Calculated properties

formula & space group & system & functional & remark & result \\
\hline
InAgZr4 & P2/m & - & HISS & - & electronic density of states near the Fermi level (within about 0.4 eV) 0.578 states/eV per atom \\
C2H4AgN3S2 & P2_1/c & - & r2SCAN+rVV10 & - & elastic stiffness constant C11 24.3 GPa; elastic stiffness constant C12 24.2 GPa; elastic stiffness constant C13 12.9 GPa; elastic stiffness constant C22 29.4 GPa; elastic stiffness constant C23 13.7 GPa; elastic stiffness constant C33 38.5 GPa \\
CoNbP & Pnma & - & DFT (r2SCAN) & - & magnitude of C_Q(Co) 15.7 MHz; position of the highest-frequency peak in the cobalt NQR spectrum 3.06 MHz; electric field gradient V_zz at P 2.06 ×10²¹ V/m²; quadrupole asymmetry parameter for phosphorus 0.06 \\
rhombohedral MoLu6O12 & - & -1% uniaxial strain along [0001] & DFT (PBEsol) & - & strain energy per atom 1.031 meV/atom; uniaxial stress σ (positive in tension) -2.379 GPa \\
bulk Janus 2H-molybdenum sulfide selenide & - & H_i & hybrid DFT (HSE06) & - & (+/0) defect level above the top of the valence band 0.94 eV; (+/0) defect level below the bottom of the conduction band 0.42 eV \\
Nb3MgO8(010) & Cm & terminated by half a plane of Nb3MgO8 over Nb3MgO8 & DFT (r2SCAN) & - & directionally averaged tensile surface stress 1.5 N/m \\
CrMnF4(010) & P2_1/c & terminated by F over F and MnCr & r2SCAN+U & - & magnetization integrated within the sphere around each topmost Mn atom 4.18 μB; magnetization integrated within the sphere around each topmost Cr atom 3.10 μB \\
Ga2NbHf3N2 & P3m1 & - & RPA@r2SCAN & - & E_f -1.03 eV atom⁻¹ \\
KHoS2(0001) (R-3m) deposited on gallium arsenide (111)A (F-43m), coincidence cell 3 & - & - & r2SCAN+rVV10 & - & ideal work of separation (W_sep) 0.335 J/m2; minimum interfacial distance 3.30 Å; interface dipole Δ -1.68 eV \\
Au2Pd4La3 & C2/m & - & DFT (r2SCAN) & - & elastic stiffness constant C44 16.4 GPa; elastic stiffness constant C55 29.1 GPa; elastic stiffness constant C66 13.2 GPa; elastic stiffness constant C15 -15.6 GPa; elastic stiffness constant C25 -28.7 GPa; elastic stiffness constant C35 -7.7 GPa \\
Zn2Sr6N & P2_1/c & - & DFT (r2SCAN) & - & calculated band-gap energy 0.00 eV \\
BSi2P(110) & I-42d & 15.8 Å film & DFT (PBEsol) & - & surface energy per unit area 1.85 J/m2 \\
AlFeSc & Imma & - & DFT (r2SCAN) & - & net magnetization 0.55 μB/atom \\
calcium chromate (100) (I4_1/amd) deposited on cadmium selenide (10-10) (P6_3mc) & - & - & r2SCAN+rVV10 & - & ideal work of separation (W_sep) 0.302 J/m2; minimum interfacial distance 2.36 Å; interface dipole Δ -0.167 eV \\
Co2LaSi2 & P4/nmm & - & DFT (r2SCAN) & - & net magnetization 0.00 μB/atom \\
Au4LuLa3O4 & I4mm & - & r2SCAN+D3(BJ) & - & E_f -2.39 eV atom⁻¹ \\
Si0.625Ge0.375/Ge on Si0.625Ge0.375(001) & - & - & HSE06 with spin–orbit coupling & - & electron barrier from the first layer into the second layer 0.313 eV; hole barrier from the first layer into the second layer -0.654 eV; calculated bandgap of the first layer 0.990 eV; calculated bandgap of the second layer 0.649 eV \\
Al2Se5 & I4/m & +2% uniaxial strain along [100] & DFT (r2SCAN) & - & total (electronic + ionic) dielectric constant 24.7 \\
Hg3CdS2Te2 & Amm2 & - & WC & doubtful: it includes the strain energy of another functional's geometry & E_f -0.20 eV atom⁻¹ \\
CaAgSbTe3 & P21/m & F on Te's site, site 2e at 0.58 0.25 0.34 & hybrid DFT (HSE06) & - & (+/-) defect level above the top of the valence band 0.60 eV; (+/-) defect level below the bottom of the conduction band 0.61 eV; (-/3-) defect level above the top of the valence band 0.62 eV; (-/3-) defect level below the bottom of the conduction band 0.59 eV \\
MoTi5N6 & C2/m & - & DFT (r2SCAN) & - & E_f -1.68 eV atom⁻¹ \\
NaLaOSe & P4/nmm & - & r2SCAN+D3(BJ)-ATM & - & softest optical mode frequency at q = 0 (negative if unstable) 58.23 1/cm; mean electronic dielectric constant ε_∞ 4.882; isotropically averaged refractive index n(λ → ∞) 2.210; signed birefringence (n_ε − n_ω) -0.105 \\
MoLa3N5 & I4/mcm & - & DFT (r2SCAN) & - & electron effective mass 1.20 m_0 \\
K2SrBr4 & Pbam & - & r2SCAN+rVV10 & - & elastic stiffness constant C44 8.6 GPa; elastic stiffness constant C55 10.9 GPa; elastic stiffness constant C66 8.2 GPa \\
Ta4BaS6 & P4/mmm & - & DFT (LDA) & - & electronic density of states near the Fermi level (within about 0.4 eV) 0.321 states/eV per atom \\
Zr6NiAu2 & P-62m & - & DFT (r2SCAN) & - & modulus of elasticity in shear 25.3 GPa; elastic modulus (E) 71.1 GPa; Poisson's ratio 0.40; D_calc 9.10 g/cc; bulk modulus under hydrostatic loading 121 GPa; Ranganathan–Ostoja-Starzewski anisotropy index 0.26 \\
AgTa3O8 & P21/c & - & DFT (r2SCAN) & - & energy above the ground-state hull 14 meV/atom; cohesive energy per atom 6.85 eV atom⁻¹; D_calc 8.64 g/cc; SOC-corrected formation energy -2.722 eV atom⁻¹ \\
Li4Zn3S5 & I-4m2 & - & DFT (r2SCAN) & - & net magnetization 0.00 μB/atom \\
MnP2O7 & P-1 & - & r2SCAN+U & - & ∂E_g/∂p 69.0 meV/GPa; calculated dE_g/d ln V -5.10 eV; calculated direct-gap volume deformation potential a_V -5.05 eV; logarithmic derivative of the magnetic moment with respect to volume 0.19; bulk modulus under hydrostatic loading 74.0 GPa \\
Ga6InP4Sb3 & Cm & +1.5% uniaxial strain along [010], other dimensions held & r2SCANh & - & calculated band-gap energy 0.82 eV \\
Sn4SbP2 & R-3m & Al substituting for Sn (6-fold site), 1 in 16 & hybrid DFT (HSE06) & - & electronic density of states near the Fermi level (within about 0.4 eV) 0.307 states/eV per atom \\
ZnLi2H4 & Pnma & - & DFT (r2SCAN) & - & electric field gradient V_zz at Zn -3.47 ×10²¹ V/m²; quadrupole asymmetry parameter for zinc 0.79; magnitude of C_Q(Zn) 10.2 MHz; position of the highest-frequency peak in the zinc NQR spectrum 2.80 MHz \\